First-principles data

ordered AlP0.5Sb0.5 (space group #122); r2SCAN+D3(BJ); cell volume V (16 atoms): 387.8 Å³